Calculated properties

compound, symmetry, case, theory, computed E_gap [eV], measured
Rb₅Cs₃S₄, Pm, -, hybrid DFT (HSE06), 2.88, -
Cd₂OSe, I4̄2d, "(1 1 0) surface plane, 5.9 Å thick film", hybrid DFT (HSE06), 2.06, -
rhombohedral bismuth(III) selenide, -, -, revTPSS, 0.54, "band gap 0.3 eV (rhombohedral, single crystal)"
C₂H₈CaO₆P₂, C2/c, -, r2SCAN+rVV10, 6.14, -